First-principles data

(101) PtCu4 surface (No. 87), outermost layer Cu, subsurface Cu and Pt; r2SCAN meta-GGA; surface energy: 1.75 J/m²
(131) La4PtO8 surface (No. 65); r2SCAN+U+rVV10 (remark: may be polar); surface energy: 1.67 J/m²
Pt2Si (I4/mmm), (001) surface; DFT (PBEsol); surface energy: 1.66 J/m²
(30-31) SrNi2In3 surface (No. 191), nonmagnetic calculation; r2SCAN meta-GGA; surface energy: 0.85 J/m²
CoSn (P213), (201) surface; r2SCAN meta-GGA; surface energy: 0.91 J/m²
(10-11) IrTeO6 surface (No. 148); r2SCAN meta-GGA; surface energy: 0.78 J/m²
(10-10) TaWGe surface (No. 189), thickness t = 12.2 Å; DFT (PBEsol); surface energy: 2.66 J/m²
(0001) BaMgMn2O6 surface (No. 162); r2SCAN meta-GGA (remark: may be polar); surface energy: 1.78 J/m²
CaGdMg2 (P4/mmm), (102) surface; r2SCAN+rVV10; surface energy: 0.90 J/m²
(221) LuRh3B surface (No. 221); r2SCAN+rVV10; surface energy: 2.76 J/m²
(10-10) MgAu2Ga surface (No. 194), outermost layer half a plane of Ga, subsurface MgAu2; r2SCAN meta-GGA; surface energy: 1.09 J/m²
(11-20) RaPbTeO6 surface (No. 149), thickness t = 11.0 Å; HSE12s (remark: doubtful: it includes the strain energy of another functional's geometry); surface energy: 0.90 J/m²